Calculated properties

At the SevenNet-l3i5 (machine-learned potential) level, MgCdZn2O4 (P3m1) shows a unit cell volume of 107.6 Å³, a number of atoms in the cell of 8 and a volume per atom of 13.45 Å³. At the r²SCAN level, MnSn4Se5 (I4) shows a unit cell volume (20 atoms) of 533.2 Å³. According to r²SCAN, NbS (P4/nmm) has a unit cell volume (Z = 2) of 63.64 Å³ and a volume per atom of 15.91 Å³. According to PBEsol, D88 Ti5Si3 has a conventional cell volume of 241.0 Å³ and a number of atoms in the cell of 16. At the LDA level, B3 MgO shows a conventional cell volume of 92.48 Å³ and a number of formula units Z of 4. According to EAM (force field), Ti2Mo5 (R-3m) has a volume of the conventional unit cell (hexagonal axes, Z = 3) of 339.0 Å³. At the rSCAN level, C40 TiSi2 shows a cell volume of 126.4 Å³ and a number of atoms in the cell of 9. According to r²SCAN, SrAuPb (F-43m) has a cell volume (12 atoms) of 367.3 Å³. According to r²SCAN, BaSr2Ge (Cmcm) has a unit cell volume (16 atoms) of 686.7 Å³. According to PET-OMAD-S (machine-learned potential), Ba2MgTe2Cl2 (I4/mmm) has a conventional cell volume (Z = 2) of 492.1 Å³. At the PET-OMat-S (machine-learned potential) level, MgGa (R-3m) shows a volume of the conventional unit cell (hexagonal axes) of 117.4 Å³ and a number of atoms in the cell of 6. According to r²SCAN, NaVO3·H2O (P2_1) has a cell volume V of 192.0 Å³ and a number of formula units Z of 2. According to PBE, LaScS3 (Pnma) has a conventional cell volume of 433.6 Å³ and a number of formula units Z of 4. According to SevenNet-0+D3(BJ) (machine-learned potential), CdInAsTe (R3m) has a unit cell volume (hexagonal axes, Z = 3) of 377.4 Å³ and a volume per atom of 31.45 Å³. At the PBE level, TaNbS5 (I4mm) shows a unit cell volume (Z = 2) of 482.6 Å³. According to r²SCAN, GdFe2Ge2 (I4/mmm) has a unit cell volume (Z = 2) of 168.9 Å³. At the MACE-MPA-0 (machine-learned potential) level, PbB2GeO6 (R-3) shows a volume of the unit cell (hexagonal axes, Z = 3) of 340.9 Å³. At the PBE+U level, Li3Fe2CoO6 (C2/m) shows a unit cell volume (Z = 2) of 215.8 Å³. At the PBEsol level, Mg5Rh6As6 (Im-3m) shows a conventional cell volume (Z = 2) of 547.7 Å³. At the r²SCAN level, La2Rh2Ag (P2/m) shows a unit cell volume (5 atoms) of 118.4 Å³ and a volume per atom of 23.69 Å³. According to r²SCAN, CuZn2GaS4 (I-42m) has a unit-cell volume of 305.4 Å³ and a number of atoms in the cell of 16. At the r²SCAN level, In3Al2P3Sb2 (Cm) shows a volume of the conventional unit cell of 535.4 Å³, a number of formula units Z of 2 and a volume per atom of 26.77 Å³. At the HSE06 level, SrAgAlSb2 (P3m1) shows a conventional cell volume (5 atoms) of 143.5 Å³. At the BLYP level, B19 TiPt shows a unit-cell volume of 65.60 Å³, a number of formula units Z of 2 and a volume per atom of 16.40 Å³. At the r²SCAN level, Pd2GaSn3 (R-3m) shows a unit cell volume (hexagonal axes, 36 atoms) of 768.6 Å³ and a volume per atom of 21.35 Å³. According to r²SCAN, Zr4PtCu (P4/mmm) has a unit cell volume (6 atoms) of 118.4 Å³ and a volume per atom of 19.73 Å³. According to PBEsol, Pb2ZrSnO6 (Pmm2) has a volume of the conventional unit cell of 140.4 Å³ and a number of atoms in the cell of 10. According to PET-OMat-S (machine-learned potential), Nb2CN (P3m1) has a conventional cell volume of 133.6 Å³ and a number of formula units Z of 3. According to SevenNet-0 (machine-learned potential), Y3Ag2In (P4/mmm) has a conventional cell volume of 151.5 Å³ and a number of formula units Z of 1. According to r²SCAN+SOC, Ba2CuAg (R3m) has a volume of the conventional unit cell (hexagonal axes, 12 atoms) of 467.5 Å³ and a volume per atom of 38.95 Å³. According to r²SCAN, Be2HgZnTe4 (Cm) has a unit cell volume (16 atoms) of 434.6 Å³. According to PBEsol, MgBe3Te4 (P-43m) has a unit cell volume (8 atoms) of 197.7 Å³ and a volume per atom of 24.71 Å³.